Calculated properties

SnPb3STeSe2 (space group Pmm2) by GGA-PBEsol -> atomic volume 29 A^3/atom
Mg4Rh3Zn (space group I4/mmm) by r2SCAN meta-GGA -> shear modulus μ 56.4 GPa, tensile modulus 144 GPa, Poisson ratio (ν) 0.28, volumetric mass density 6.48 g cm⁻³, B 110 GPa, universal anisotropy 0.94
4H-SiC (space group P63mc), N on C's site next to interstitial F by HSE06 hybrid DFT -> metastable (2+/+) defect level above the top of the valence band 1.34 eV, metastable (2+/+) defect level below the bottom of the conduction band 1.80 eV
orthorhombic MnFe<sub>2</sub> (space group Cmcm) by r2SCAN meta-GGA -> formation energy 0.6 eV/atom
SrSnN (space group P4/nmm) by r2SCAN meta-GGA -> ε<sub>2</sub>^inter(0.5 eV) 8.5, ε<sub>2</sub>^inter(0.75 eV) 5.3, ε<sub>2</sub>^inter(1 eV) 4.5, ε<sub>2</sub>^inter(1.25 eV) 4.5, ε<sub>2</sub>^inter(1.5 eV) 2.9, ε<sub>2</sub>^inter(2 eV) 2.0
CrVO4-type indium phosphate (space group Cmcm) by r2SCAN meta-GGA -> formation energy -2.3 eV/atom
monoclinic ZnGaAl (space group C2/m) by r2SCAN meta-GGA -> average Bader volume of Zn 16.7 Å^3, average Bader volume of Ga 19.2 Å^3, average Bader volume of Al 13.0 Å^3
tetragonal CaPtSi<sub>3</sub> (space group I4mm), neutral V<sub>Si</sub> center, 4b site (0, 0.5, 0.24), under Si-rich conditions by r2SCAN meta-GGA -> unrelaxed defect formation energy 1.30 eV, variation of the total magnetic moment 0.0 Bohr magnetons